At the r²SCAN+U level, tetragonal LiMnO2 [I41/amd] shows a zz component of the Li electric-field-gradient tensor in its principal axis system of 0.095 ×10²¹ V/m², a Li quadrupolar asymmetry parameter ηQ of 0.79, a Li NQCC (absolute value) of 0.091 MHz, a maximum lithium nuclear quadrupole resonance (NQR) frequency of 0.050 MHz, a zz component of the Mn electric-field-gradient tensor in its principal axis system of -1.59 ×10²¹ V/m² and a Mn quadrupolar asymmetry parameter ηQ of 0.42.

At the r2SCAN meta-GGA level, Pt1 Sc2 Sn1 [P2_1/m] shows a zz component of the Sn electric-field-gradient tensor in its principal axis system of 12.4 ×10²¹ V/m² and a Sn quadrupolar asymmetry parameter ηQ of 0.19.

According to r2SCAN meta-GGA, Cu1 Ir1 Rh14 [Amm2] has a zz component of the Cu electric-field-gradient tensor in its principal axis system of -1.01 ×10²¹ V/m², a Cu quadrupolar asymmetry parameter ηQ of 0.03, a Cu NQCC (absolute value) of 5.35 MHz and a maximum copper nuclear quadrupole resonance (NQR) frequency of 2.67 MHz.

At the r2SCAN meta-GGA level, Cu7 Rh1 [Fm-3m] shows a zz component of the Rh electric-field-gradient tensor in its principal axis system of 0.00 ×10²¹ V/m².

According to r2SCAN meta-GGA, silver arsenide [I4/mmm] has a zz component of the As electric-field-gradient tensor in its principal axis system of 3.17 ×10²¹ V/m², an As quadrupolar asymmetry parameter ηQ of 0.00, an As NQCC (absolute value) of 23.8 MHz and a maximum arsenic nuclear quadrupole resonance (NQR) frequency of 11.9 MHz.

According to r2SCAN meta-GGA, ordered NaSe0.5S0.5 [P-6m2] has a zz component of the Se electric-field-gradient tensor in its principal axis system of 62.9 ×10²¹ V/m², a Se quadrupolar asymmetry parameter ηQ of 0.00, a zz component of the S electric-field-gradient tensor in its principal axis system of 27.8 ×10²¹ V/m², a S quadrupolar asymmetry parameter ηQ of 0.00, a S NQCC (absolute value) of 46.7 MHz and a maximum sulfur nuclear quadrupole resonance (NQR) frequency of 23.4 MHz.

According to r2SCAN meta-GGA, Sc3MgGa [Cmcm] has a zz component of the Mg electric-field-gradient tensor in its principal axis system of -0.51 ×10²¹ V/m², a Mg quadrupolar asymmetry parameter ηQ of 0.03, a Mg NQCC (absolute value) of 2.47 MHz, a maximum magnesium nuclear quadrupole resonance (NQR) frequency of 0.742 MHz, a zz component of the Ga electric-field-gradient tensor in its principal axis system of 0.47 ×10²¹ V/m² and a Ga quadrupolar asymmetry parameter ηQ of 0.24.

According to r2SCAN meta-GGA, Mg2CdZnS4 [I-42m] has a zz component of the Mg electric-field-gradient tensor in its principal axis system of 0.068 ×10²¹ V/m², a Mg quadrupolar asymmetry parameter ηQ of 0.00, a Mg NQCC (absolute value) of 0.327 MHz, a maximum magnesium nuclear quadrupole resonance (NQR) frequency of 0.098 MHz, a zz component of the Cd electric-field-gradient tensor in its principal axis system of 2.06 ×10²¹ V/m² and a Cd quadrupolar asymmetry parameter ηQ of 0.00.

At the r2SCAN meta-GGA level, Co3 Cr8 Ni1 S16 [R3m] shows a zz component of the Ni electric-field-gradient tensor in its principal axis system of -5.24 ×10²¹ V/m², a Ni quadrupolar asymmetry parameter ηQ of 0.00, a Ni NQCC (absolute value) of 20.5 MHz and a maximum nickel nuclear quadrupole resonance (NQR) frequency of 10.3 MHz.

At the r²SCAN+rVV10 level, Ca1 I3 Na1 [P-6c2] shows a zz component of the Na electric-field-gradient tensor in its principal axis system of -0.07 ×10²¹ V/m², a Na quadrupolar asymmetry parameter ηQ of 0.00, a Na NQCC (absolute value) of 0.177 MHz, a maximum sodium nuclear quadrupole resonance (NQR) frequency of 0.088 MHz, a zz component of the Ca electric-field-gradient tensor in its principal axis system of -0.53 ×10²¹ V/m² and a Ca quadrupolar asymmetry parameter ηQ of 0.00.

At the r2SCAN meta-GGA level, VMn2As4 [C2/m] shows a zz component of the V electric-field-gradient tensor in its principal axis system of 2.73 ×10²¹ V/m², a V quadrupolar asymmetry parameter ηQ of 0.55, a V NQCC (absolute value) of 3.43 MHz, a maximum vanadium nuclear quadrupole resonance (NQR) frequency of 0.711 MHz, a zz component of the Mn electric-field-gradient tensor in its principal axis system of -2.80 ×10²¹ V/m² and a Mn quadrupolar asymmetry parameter ηQ of 0.27.

At the r2SCAN meta-GGA level, Ge1 Hf4 Sb7 [Pm] shows a zz component of the Ge electric-field-gradient tensor in its principal axis system of -17.4 ×10²¹ V/m², a Ge quadrupolar asymmetry parameter ηQ of 0.06, a Ge NQCC (absolute value) of 82.4 MHz and a maximum germanium nuclear quadrupole resonance (NQR) frequency of 13.7 MHz.

At the r2SCAN meta-GGA level, PbBi6O12 [R-3] shows a zz component of the Pb electric-field-gradient tensor in its principal axis system of 11.4 ×10²¹ V/m², a Pb quadrupolar asymmetry parameter ηQ of 0.00, a zz component of the Bi electric-field-gradient tensor in its principal axis system of 12.6 ×10²¹ V/m², a Bi quadrupolar asymmetry parameter ηQ of 0.82, a Bi NQCC (absolute value) of 128 MHz and a maximum bismuth nuclear quadrupole resonance (NQR) frequency of 20.1 MHz.

According to r2SCAN meta-GGA, Ca3Ir4Sn4 [I-43m] has a zz component of the Ca electric-field-gradient tensor in its principal axis system of -5.46 ×10²¹ V/m², a Ca quadrupolar asymmetry parameter ηQ of 0.00, a Ca NQCC (absolute value) of 5.39 MHz, a maximum calcium nuclear quadrupole resonance (NQR) frequency of 1.15 MHz, a zz component of the Sn electric-field-gradient tensor in its principal axis system of -24.3 ×10²¹ V/m² and a Sn quadrupolar asymmetry parameter ηQ of 0.00.

At the r2SCAN meta-GGA level, Cu3Ag [P-1] shows a zz component of the Ag electric-field-gradient tensor in its principal axis system of 1.10 ×10²¹ V/m² and an Ag quadrupolar asymmetry parameter ηQ of 0.26.

At the r2SCAN meta-GGA level, Ac1 F8 Sb1 [P2_1/m] shows a zz component of the Ac electric-field-gradient tensor in its principal axis system of 24.5 ×10²¹ V/m², an Ac quadrupolar asymmetry parameter ηQ of 0.77, a zz component of the Sb electric-field-gradient tensor in its principal axis system of -5.92 ×10²¹ V/m², a Sb quadrupolar asymmetry parameter ηQ of 0.23, a Sb NQCC (absolute value) of 77.7 MHz and a maximum antimony nuclear quadrupole resonance (NQR) frequency of 23.1 MHz.

According to r2SCAN meta-GGA, Fe2 P2 Sc1 [I4/mmm] has a zz component of the P electric-field-gradient tensor in its principal axis system of 4.41 ×10²¹ V/m² and a P quadrupolar asymmetry parameter ηQ of 0.00.

At the r2SCAN meta-GGA level, N2 Sr1 V1 [P2_1/c] shows a zz component of the Sr electric-field-gradient tensor in its principal axis system of -8.14 ×10²¹ V/m², a Sr quadrupolar asymmetry parameter ηQ of 0.31, a Sr NQCC (absolute value) of 60.0 MHz, a maximum strontium nuclear quadrupole resonance (NQR) frequency of 9.93 MHz, a zz component of the V electric-field-gradient tensor in its principal axis system of -6.46 ×10²¹ V/m² and a V quadrupolar asymmetry parameter ηQ of 0.94.

According to r²SCAN+U, Ba1 Mn1 O9 Si3 [P-6c2] has a zz component of the Ba electric-field-gradient tensor in its principal axis system of 16.6 ×10²¹ V/m², a Ba quadrupolar asymmetry parameter ηQ of 0.00, a Ba NQCC (absolute value) of 94.5 MHz, a maximum barium nuclear quadrupole resonance (NQR) frequency of 47.3 MHz, a zz component of the Mn electric-field-gradient tensor in its principal axis system of 0.23 ×10²¹ V/m² and a Mn quadrupolar asymmetry parameter ηQ of 0.02.

At the r2SCAN meta-GGA level, barium copper sulfur fluoride [P4/nmm] shows a zz component of the F electric-field-gradient tensor in its principal axis system of 1.50 ×10²¹ V/m² and a F quadrupolar asymmetry parameter ηQ of 0.00.

At the r2SCAN meta-GGA level, Al1 Gd1 [Cmcm] shows a zz component of the Gd electric-field-gradient tensor in its principal axis system of -8.99 ×10²¹ V/m², a Gd quadrupolar asymmetry parameter ηQ of 0.92, a Gd NQCC (absolute value) of 276 MHz and a maximum gadolinium nuclear quadrupole resonance (NQR) frequency of 156 MHz.

According to r2SCAN meta-GGA, Mo1 Ru3 [Imm2] has a zz component of the Mo electric-field-gradient tensor in its principal axis system of -3.37 ×10²¹ V/m², a Mo quadrupolar asymmetry parameter ηQ of 0.13, a Mo NQCC (absolute value) of 1.79 MHz and a maximum molybdenum nuclear quadrupole resonance (NQR) frequency of 0.536 MHz.

At the r²SCAN+rVV10 level, Rb2BaSnSe4 [I-42m] shows a zz component of the Rb electric-field-gradient tensor in its principal axis system of -6.29 ×10²¹ V/m², a Rb quadrupolar asymmetry parameter ηQ of 0.20, a Rb NQCC (absolute value) of 20.3 MHz, a maximum rubidium nuclear quadrupole resonance (NQR) frequency of 10.2 MHz, a zz component of the Ba electric-field-gradient tensor in its principal axis system of -14.0 ×10²¹ V/m² and a Ba quadrupolar asymmetry parameter ηQ of 0.00.

According to r2SCAN meta-GGA, As1 Sb3 Sc6 Se2 [C2/m] has a zz component of the As electric-field-gradient tensor in its principal axis system of -0.84 ×10²¹ V/m², an As quadrupolar asymmetry parameter ηQ of 0.09, an As NQCC (absolute value) of 6.33 MHz, a maximum arsenic nuclear quadrupole resonance (NQR) frequency of 3.17 MHz, a zz component of the Se electric-field-gradient tensor in its principal axis system of -2.11 ×10²¹ V/m² and a Se quadrupolar asymmetry parameter ηQ of 0.02.